According to r2SCAN+rVV10, Ge$_{5}$As$_{5}$P$_{24}$ (No. 2) has a total magnetization of 0.00 μB per formula unit. According to B3LYP, NiAs-type MnSe (P63/mmc) has a total magnetization of 0.00 μB per formula unit. At the HLE16 level, Ni$_{2}$PbBr$_{6}$ (No. 162) (remark: another spin order may be lower) shows a total magnetization of 4.00 μB per formula unit. According to r2SCAN meta-GGA, Mo$_{3}$Ta$_{3}$C (No. 11) has a total magnetization of 0.00 μB per formula unit.